Simulation summary

Sc8CoIr (P-1, triclinic) was studied in GGA-PBEsol, where its unit cell volume (Z = 1) equals 204.3 Å³.

Within MACE-MPA-0 (machine-learned potential), MoRu6Co (Cmm2) is found to have a unit cell volume of 220.8 Å³ and a number of formula units Z of 2.

Within r²SCAN, Ca3Cu2Zn2P4 (P-3m1, trigonal) is found to have a unit cell volume of 204.8 Å³ and a number of atoms in the cell of 11.

Within r²SCAN, V3WCo4Ge4 (Pm, monoclinic) is found to have a unit cell volume of 152.5 Å³ and a number of atoms in the cell of 12.